Calculated properties

RuCoTiGe (No. 216) | r2SCAN meta-GGA | L* value: 75 | a* coordinate in CIELAB color space: -4 | b*: -7 | C*_ab: 8
Ga6Mg2Sc (No. 191) | r2SCAN meta-GGA | L* value: 88 | a* coordinate in CIELAB color space: -1 | b*: -1 | C*_ab: 2